B33 HfNi (space group Cmcm); Ziman's formula (on r2SCAN's electron-phonon coupling, with PBEsol's spin-orbit correction); rise of the phonon-limited resistivity with temperature at 300 K in r2SCAN, with any correction for spin-orbit coupling 0.352 % per K
Rh3Sn2 (space group P-3m1); Ziman's formula (on r2SCAN's electron-phonon coupling, with PBEsol's spin-orbit correction); rise of the phonon-limited resistivity with temperature at 300 K in r2SCAN, with any correction for spin-orbit coupling 0.352 % per K
Hf3Sn (space group I4/mmm); Ziman's formula (on r2SCAN's electron-phonon coupling, with PBEsol's spin-orbit correction); rise of the phonon-limited resistivity with temperature at 300 K in r2SCAN, with any correction for spin-orbit coupling 0.348 % per K